Calculated properties

Ti2Ag (space group I4/mmm, #139)
functional: MACE-MPA-0 (machine-learned potential)
unit cell volume: 103.3 Å³
number of formula units Z: 2
volume per atom: 17.22 Å³

Ba2AuO4 (space group I4/mmm, #139)
functional: GGA-PBEsol
unit cell volume (Z = 2): 223.8 Å³
volume per atom: 15.99 Å³

Y2TaNbN4O2 (space group C2)
functional: GGA-PBEsol
volume of the unit cell: 244.8 Å³
number of atoms in the cell: 20

Lu2ScTl9 (space group P-3m1)
functional: PET-OMAD-S (machine-learned potential)
conventional cell volume (12 atoms): 297.9 Å³

LiSm3SnS7 (space group P63, #173)
functional: HSE06 hybrid DFT
unit cell volume: 526.1 Å³
number of formula units Z: 2

Li2SiF6 (space group Fm-3m, #225)
functional: PBE0
unit cell volume: 391.0 Å³
number of formula units Z: 4
volume per atom: 10.86 Å³

ThPtGe (space group P63/mmc, #194)
functional: r2SCAN meta-GGA
unit-cell volume: 131.2 Å³
number of formula units Z: 2

ScNi8P2 (space group C2/m)
functional: r2SCAN meta-GGA
unit-cell volume: 255.0 Å³
number of formula units Z: 2

NaAgAu2F8 (space group I422, #97)
functional: GGA-PBEsol
volume of the unit cell: 342.4 Å³
number of formula units Z: 2
volume per atom: 14.27 Å³

PbSnBr6 (space group P312, #149)
functional: SevenNet-l3i5+D3(BJ) (machine-learned potential)
unit cell volume: 277.6 Å³
number of formula units Z: 1

TlScSiSeS3 (space group P21, #4)
functional: r2SCAN meta-GGA
volume of the conventional unit cell (Z = 4): 672.0 Å³

PbTaSe2 (space group P-6m2, #187)
functional: HSE06 hybrid DFT
volume of the conventional unit cell: 97.00 Å³
number of formula units Z: 1

Cu2ZrPd (space group P4/mmm, #123)
functional: EAM (force field)
unit cell volume: 59.65 Å³
number of atoms in the cell: 4

ordered PbHf0.5Ti0.5O3 (space group Cm, #8)
functional: r2SCAN meta-GGA
conventional cell volume: 283.3 Å³
number of atoms in the cell: 20

PdPt3Ge4 (space group Pm)
functional: SevenNet-0 (machine-learned potential)
cell volume V: 134.4 Å³
number of formula units Z: 1

VPdGa2 (space group P4/mmm)
functional: HSE06 hybrid DFT
unit cell volume: 56.57 Å³
number of formula units Z: 1